Computed values

Mo3Ir (Pm-3n) | PET-OMat-S (machine-learned potential) | unit cell volume: 123.8 Å³ | number of formula units Z: 2 | volume per atom: 15.47 Å³
ZrNb2Al4 (I4/mmm) | BEEF-vdW | unit-cell volume (Z = 2): 247.9 Å³
Cs3MnCl5 (I4/mcm) | r2SCAN+U+rVV10 | unit cell volume (36 atoms): 1217 Å³ | volume per atom: 33.80 Å³
Li8WO6 (R-3) | MACE-MPA-0 (machine-learned potential) | conventional cell volume (hexagonal axes): 410.0 Å³ | number of formula units Z: 3
WRh3 (Pmmn) | r2SCAN | unit cell volume: 112.6 Å³ | number of formula units Z: 2
AlSb (aluminium antimonide) | optB88-vdW | cell volume (8 atoms): 242.7 Å³
Hf2GaO (R3m) | HSE06 | unit-cell volume (hexagonal axes): 184.9 Å³ | number of atoms in the cell: 12
Co2NiRh2CuAl6 (Pmm2) | MACE-MPA-0 (machine-learned potential) | volume of the unit cell (12 atoms): 151.2 Å³
PdTe (palladium monotelluride) (P42/mmc) | r2SCAN | cell volume V (Z = 2): 109.2 Å³ | volume per atom: 27.30 Å³
Sn2GeSe3 (P-3m1) | PBEsol | cell volume (Z = 1): 153.3 Å³
PbGe2As2 (R-3m) | optB86b-vdW | cell volume V (hexagonal axes, Z = 3): 344.4 Å³ | volume per atom: 22.96 Å³
Ca2NiAuN (P4/mmm) | r2SCAN+rVV10 | unit-cell volume (Z = 1): 88.12 Å³